Within r2SCAN+U, orthorhombic CrMoO4 (chromium molybdenum oxide) (Cmmm) is found to have a unit cell volume of 127.0 Å³ and a number of atoms in the cell of 12. Within r2SCAN+rVV10, NaLiTeO4 (P2/m) is found to have a volume of the unit cell (7 atoms) of 86.80 Å³. rhombohedral Mg2YN (magnesium yttrium nitride) (R-3m) was studied in HSE12+SOC, where its unit cell volume (hexagonal axes, 12 atoms) equals 231.1 Å³ and its volume per atom equals 19.26 Å³. Within DFT (r2SCAN), monoclinic Cr2FeP3 (chromium iron phosphide) (P2_1/c) is found to have a unit cell volume (24 atoms) of 303.4 Å³. NiAlGe (F-43m) was studied in DFT-PBEsol, where its cell volume V (Z = 4) equals 174.2 Å³. Within PET-OMat-S (machine-learned potential), orthorhombic Al2CdZnCu4Te8 (Amm2) is found to have a unit cell volume of 908.9 Å³ and a number of formula units Z of 2. cubic LiNbRuSi (lithium niobium ruthenium silicide) (F-43m) was studied in DFT-PBEsol, where its volume of the unit cell (Z = 4) equals 214.4 Å³. Ag16Zn8CoSn7Te8S24 (Cm) was studied in r2SCAN+rVV10, where its unit-cell volume equals 3082 Å³ and its number of formula units Z equals 2. Within r2SCAN+SOC, hexagonal tungsten carbide is found to have a cell volume (2 atoms) of 20.81 Å³ and a volume per atom of 10.40 Å³. rhombohedral KCuF6 (potassium copper fluoride) (R-3) was studied in DFT (r2SCAN), where its unit cell volume (hexagonal axes) equals 321.6 Å³ and its number of atoms in the cell equals 24. Within r2SCAN+SOC, orthorhombic TaWMoSi6 (tantalum tungsten molybdenum silicide) (Fmm2) is found to have a cell volume (Z = 4) of 494.7 Å³. Within DFT-PBE, GeSi3 (P3) is found to have a cell volume V of 255.0 Å³ and a number of atoms in the cell of 12. Within DFT-PBE, rhombohedral Pb2SSe (R-3m) is found to have a conventional cell volume (hexagonal axes, 12 atoms) of 342.0 Å³. rhombohedral GaBiO (gallium bismuth oxide) (R-3m) was studied in r2SCAN+rVV10, where its volume of the unit cell (hexagonal axes) equals 326.1 Å³ and its number of atoms in the cell equals 18. ZnO2 (Pa-3) was studied in PET-MAD-S 1.6 (machine-learned potential), where its conventional cell volume (12 atoms) equals 116.0 Å³. Within PET-OMat-S (machine-learned potential), monoclinic intermetallic V3W6Cr2 (C2/m) is found to have a volume of the unit cell of 322.6 Å³ and a number of formula units Z of 2. rhombohedral KTlBa2Br6 (potassium thallium barium bromide) (R3) was studied in r2SCAN-L, where its volume of the unit cell (hexagonal axes) equals 1267 Å³ and its number of formula units Z equals 3. Within DFT (r2SCAN), tetragonal OsNbO4 (osmium niobium oxide) (I4_1md) is found to have a conventional cell volume of 269.5 Å³ and a number of formula units Z of 4. Within DFT (r2SCAN), Sn3Si4C5 (P3m1) is found to have a unit cell volume of 187.2 Å³ and a number of formula units Z of 1. Ta3Mo3N4 (P4mm) was studied in DFT (r2SCAN), where its unit cell volume (Z = 1) equals 115.8 Å³. orthorhombic Fe6CuZn5B3 (iron copper zinc boride) (Cmcm) was studied in DFT-PBE, where its unit cell volume equals 664.8 Å³, its number of formula units Z equals 4 and its volume per atom equals 11.08 Å³. tetragonal LaScSi (lanthanum scandium silicide) (I4/mmm) was studied in PET-OMAD-S (machine-learned potential), where its unit cell volume (Z = 4) equals 291.8 Å³ and its volume per atom equals 24.32 Å³. tetragonal Ag2CaSiTe4 (I-42m) was studied in DFT (r2SCAN), where its unit-cell volume equals 529.0 Å³, its number of atoms in the cell equals 16 and its volume per atom equals 33.06 Å³. orthorhombic intermetallic LaZr2Ga2 (Fmmm) was studied in hybrid DFT (HSE06), where its unit cell volume equals 476.5 Å³, its number of atoms in the cell equals 20 and its volume per atom equals 23.83 Å³.